| Formula | Space group | Functional | Result |
|---|---|---|---|
| Ag4Li2Te3 | P-3m1, No. 164 | r2SCAN+D4 | volume of the unit cell (9 atoms) 216.7 Å³ |
| Fe4NbZr | P-3m1, No. 164 | r2SCAN meta-GGA | cell volume 172.2 Å³; number of formula units Z 2 |
| F10PbTe2 | P-4m2, No. 115 | r2SCAN meta-GGA | cell volume (Z = 1) 212.8 Å³; volume per atom 16.37 Å³ |
| CaLaPt2P2 | P-3m1 | r2SCAN meta-GGA | cell volume V (Z = 1) 123.1 Å³; volume per atom 20.51 Å³ |
| FeMnTiV | P4mm, No. 99 | DFT (PBEsol) | volume of the conventional unit cell (4 atoms) 47.59 Å³; volume per atom 11.90 Å³ |
| IrRuSr4 | P4/mmm, No. 123 | HSE06 hybrid DFT | cell volume V 189.7 Å³; number of atoms in the cell 6; volume per atom 31.62 Å³ |
| As7Ge4InRb2 | P21/m, No. 11 | r2SCAN+rVV10 | conventional cell volume 740.6 Å³; number of atoms in the cell 28 |
| GeHf2N4 | P21/m, No. 11 | DFT-LDA | volume of the conventional unit cell 199.2 Å³; number of formula units Z 2 |
| Y6AlSn | P4/mmm | DFT (PBEsol) | unit-cell volume 212.0 Å³; number of formula units Z 1 |
| TiRhCuSn | F-43m | DFT-LDA | unit cell volume (Z = 4) 235.1 Å³ |
| K2CdSiTe4 | Fmm2 | DFT (PBEsol) | cell volume V 3032 Å³; number of atoms in the cell 96; volume per atom 31.58 Å³ |
| Sc3TeSe | P21/m | SevenNet-0 (machine-learned potential) | cell volume (10 atoms) 224.2 Å³ |
| 1T-SnSe2 | P-3m1 | SevenNet-l3i5+D3(BJ) (machine-learned potential) | unit cell volume 78.60 Å³; number of atoms in the cell 3 |
| MoP | P-6m2 | PET-MAD-S 1.6 (machine-learned potential) | unit-cell volume 28.84 Å³; number of formula units Z 1 |
| MoTa3 | P21/m, No. 11 | EAM (force field) | cell volume 138.9 Å³; number of atoms in the cell 8 |
| CdI4Pb | P3m1, No. 156 | PBE+D3(BJ) | volume of the unit cell (6 atoms) 230.6 Å³ |
| Al2Y5 | Ibam, No. 72 | r2SCAN meta-GGA | cell volume V 787.4 Å³; number of atoms in the cell 28 |
| Ge3Ni4Si | Pm, No. 6 | DFT (PBEsol) | cell volume V (8 atoms) 102.4 Å³ |
| MoW5 | C2/m, No. 12 | r2SCAN meta-GGA | unit cell volume (Z = 2) 191.2 Å³ |
| Pt3Pb2TeS | R3m | DFT (PBE) | conventional cell volume (hexagonal axes) 500.4 Å³; number of formula units Z 3 |
| AuCl6Zr | P-1, No. 2 | vdW-DF3-opt2 | unit cell volume (8 atoms) 198.4 Å³; volume per atom 24.80 Å³ |
| CoGa5Np | P4/mmm, No. 123 | r2SCAN meta-GGA | unit cell volume 120.0 Å³; number of formula units Z 1; volume per atom 17.15 Å³ |
| Al4Sn | I4/m | mBEEF | conventional cell volume 182.2 Å³; number of formula units Z 2; volume per atom 18.22 Å³ |
| Ag4STe3Ti | Cm, No. 8 | DFT (PBEsol) | unit-cell volume 469.6 Å³; number of atoms in the cell 18 |
| CoRh | R-3m, No. 166 | PET-OMat-S (machine-learned potential) | unit cell volume (hexagonal axes, Z = 3) 76.39 Å³ |
| AlInO3 | P21/m, No. 11 | r2SCAN meta-GGA | volume of the unit cell 124.7 Å³; number of formula units Z 2 |
| Al7Co2Cu3Ru2 | P4mm, No. 99 | DFT (PBE) | cell volume V 181.5 Å³; number of atoms in the cell 14; volume per atom 12.96 Å³ |
| GeMg2N4Sn | Pc, No. 7 | MACE-MPA-0 (machine-learned potential) | unit-cell volume 212.9 Å³; number of formula units Z 2; volume per atom 13.30 Å³ |
| As7F48N8O16Pd | P-1, No. 2 | r2SCAN+rVV10 | cell volume 962.4 Å³; number of atoms in the cell 80 |
| BaCuSF | Cmcm | r2SCAN meta-GGA | unit cell volume 361.0 Å³; number of formula units Z 4; volume per atom 22.56 Å³ |
| Al3AsInSb3 | Cm, No. 8 | PET-OMAD-S (machine-learned potential) | unit-cell volume 458.1 Å³; number of formula units Z 2 |
| AlN5Sc2Y2 | R3m, No. 160 | PET-OMAD-S (machine-learned potential) | cell volume V (hexagonal axes) 354.1 Å³; number of formula units Z 3; volume per atom 11.80 Å³ |